Calculated properties

NbMoSe4 (space group Cmm2); GFN1-xTB (tight binding) (remark: doubtful: it relaxed to a cell whose proportions differ from the given one's by over 8%); electronic density of states near the Fermi level (within about 0.2 eV) 0.771 states/eV per atom
LaGaSi (space group P3m1); r2SCAN; abs(CQ) for Ga 8.30 MHz; highest Ga NQR frequency 4.15 MHz; principal component of the electric field gradient at the silicon site -1.98 ×10²¹ V/m²; quadrupole asymmetry parameter for silicon 0.00
α-Zr2N2S, (10-10) surface plane, top layer half a plane of S, then ZrN, from the bulk band edges; r2SCAN; surface ionization energy 5.71 eV
RhSn2 (space group Fm-3m), biaxial ε∥ = +1%, (001) plane; rev-vdW-DF2; calculated E_gap 0.00 eV [measured: unstrained RhSn2 (C16, I4/mcm): band gap 0 eV (a metal, no gap)]